* Na2CuO2 [Cmc21, No. 36]: r2SCAN density ρ 3.88 g cm⁻³, energy above the lowest-energy combination of other phases 12 meV per atom, atomization energy per atom 3.58 eV atom⁻¹
* β-GaS [P63/mmc]: r²SCAN+rVV10 density ρ 3.93 g cm⁻³, energy above the lowest-energy combination of other phases -91 meV per atom, atomization energy per atom 3.83 eV atom⁻¹ [lab value: density 3.75 g/cm³ (hexagonal)]
* Bi2MoO5 [C2/m]: r²SCAN+rVV10 density ρ 8.47 g cm⁻³, energy above the lowest-energy combination of other phases 128 meV per atom, atomization energy per atom 4.76 eV atom⁻¹, density of states at the Fermi level 0.10 per eV per atom
* IrTaNbO7 [P1, No. 1]: r²SCAN+rVV10 density ρ 8.32 g cm⁻³, energy above the lowest-energy combination of other phases 89 meV per atom, atomization energy per atom 6.59 eV atom⁻¹